Within r2SCAN+rVV10, nitryl hexafluoroarsenate ((NO2)AsF6) (C2/m) is found to have a nearest neighbours (N–O) of 1.12 Å and a nearest neighbours (As–F) of 1.74 Å.
CaSO4 (P6222) was studied in r2SCAN meta-GGA, where its nearest neighbours (S–O) equals 1.48 Å and its nearest neighbours (Ca–O) equals 2.38 Å.
Within r2SCAN meta-GGA, La2Pd4Al3Si (lanthanum palladium aluminum silicide) (P-4m2) is found to have a nearest neighbours (Pd–Al) of 2.52 Å, a nearest neighbours (Pd–Si) of 2.52 Å and a nearest neighbours (La–Al) of 3.30 Å.
Within r2SCAN+rVV10, Cs3Ce2BiTe6 (cesium cerium bismuth telluride) (C2/m) is found to have a nearest neighbours (Bi–Te) of 3.17 Å, a nearest neighbours (Ce–Te) of 3.21 Å and a nearest neighbours (Cs–Te) of 3.79 Å.